Compound  Space group  Functional  Result
Sc2Ga2AlN5  R3m  MACE-MPA-0 (machine-learned potential)  unit cell volume (hexagonal axes) 305.4 Å³; number of atoms in the cell 30
SrTa2Nb2O6  P4/mmm  DFT (r2SCAN)  volume of the unit cell 139.8 Å³; number of atoms in the cell 11
CuAuSn8  C222  DFT (PBE)  volume of the unit cell (Z = 2) 510.5 Å³
C13H9NO2  P21  r2SCAN+rVV10  cell volume (50 atoms) 466.5 Å³
MnNi2Cu  Cmmm  DFT-LDA  unit cell volume (8 atoms) 84.31 Å³; volume per atom 10.54 Å³
AlBP2  Pmn2_1  hybrid DFT (HSE06)  unit cell volume 125.0 Å³; number of formula units Z 2
FrRb2Ag3P2  R-3m  hybrid DFT (HSE06)  unit cell volume (hexagonal axes) 734.0 Å³; number of atoms in the cell 24; volume per atom 30.58 Å³
SrCa2Cu3O6  C2/m  GAM  cell volume (24 atoms) 314.3 Å³
CdZn4S5  R3m  PET-OMAD-S (machine-learned potential)  volume of the conventional unit cell (hexagonal axes) 607.6 Å³; number of formula units Z 3
Ag2HfS3  P31m  r2SCAN+rVV10  volume of the unit cell (12 atoms) 252.6 Å³
PbSc2ZrO6  R32  DFT (r2SCAN)  unit cell volume (hexagonal axes, 30 atoms) 384.8 Å³
Hf3Mn2Ir  P4/mmm  PET-OMat-S (machine-learned potential)  cell volume 97.96 Å³; number of atoms in the cell 6; volume per atom 16.33 Å³